Simulation summary

With revTPSS, we obtain for W2Cr3Ga (P-3m1, No. 164) a unit cell volume (Z = 1) of 79.92 Å³.

With rMS-RPBEl, we obtain for YAgSSe (Cmm2, No. 35) a unit cell volume of 377.1 Å³ and a number of atoms in the cell of 16.

With SevenNet-0 (machine-learned potential), we obtain for Ti2C (Fd-3m) a unit cell volume (Z = 16) of 643.7 Å³ and a volume per atom of 13.41 Å³.

Calculations on chalcostibite CuSbS2 with B3LYP yield a unit cell volume of 373.3 Å³, a number of atoms in the cell of 16 and a volume per atom of 23.33 Å³.